{"formula": "MgLa2HfO6", "sg": "R-3", "xc": "DFT-r2SCAN", "unit-cell volume (hexagonal axes) [Å³]": 389.4, "number of atoms in the cell": 30}
{"formula": "monoclinic YGa2AlN4", "sg": "#6", "xc": "DFT-PBEsol", "unit-cell volume [Å³]": 100.6, "number of formula units Z": 1}
{"formula": "rhombohedral TlInB2O6", "sg": "#148", "xc": "DFT-r2SCAN", "unit-cell volume (hexagonal axes, 30 atoms) [Å³]": 331.1, "volume per atom [Å³]": 11.04}
{"formula": "tetragonal BaSrSn2N4", "sg": "#82", "xc": "DFT-PBEsol", "unit-cell volume [Å³]": 279.7, "number of atoms in the cell": 16}
{"formula": "rhombohedral ordered Si0.1Ge0.9", "sg": "#160", "xc": "DFT-PBEsol", "unit-cell volume (hexagonal axes) [Å³]": 675.2, "number of atoms in the cell": 30, "volume per atom [Å³]": 22.51}
{"formula": "trigonal Cd2HgSe3", "sg": "#156", "xc": "DFT (LDA)", "unit-cell volume [Å³]": 164.1, "number of formula units Z": 1, "volume per atom [Å³]": 27.35}
{"formula": "AlB2-type scandium diboride", "xc": "DFT-r2SCAN", "unit-cell volume [Å³]": 30.29, "number of atoms in the cell": 3}
{"formula": "monoclinic Cs2HgGeO4", "sg": "#5", "xc": "r2SCAN+rVV10", "unit-cell volume (16 atoms) [Å³]": 309.4}
{"formula": "monoclinic TaMoC2", "sg": "#12", "xc": "MACE-MPA-0 (machine-learned potential)", "unit-cell volume (Z = 6) [Å³]": 263.5}
{"formula": "ZrNbSi4", "sg": "F222", "xc": "PET-OMat-S (machine-learned potential)", "unit-cell volume (Z = 4) [Å³]": 375.7}
{"formula": "double perovskite barium yttrium niobate", "xc": "DFT-PBEsol", "unit-cell volume (Z = 4) [Å³]": 596.5, "volume per atom [Å³]": 14.91}
{"formula": "InGa3Sb4", "sg": "P-43m", "xc": "r2SCAN+rVV10", "unit-cell volume (8 atoms) [Å³]": 239.6}